Calculated properties

AuRbBr2Cl2 [C2/c, No. 15] by r2SCAN+rVV10 shifted to the HSE06 gap => computed absorption onset relative to the band gap 0.06 eV, E_onset (direct absorption, α = 10/μm) 2.50 eV, direct-transition absorption coefficient α(589 nm) 0.00 per μm, ideal solar cell efficiency for a 0.5 μm thick absorber with direct absorption only 12.4 %
AuAg3 [Pmmm, No. 47] by r²SCAN => CIELAB lightness 97, a* value -8, CIELAB b* 20, C* (CIELAB color) 21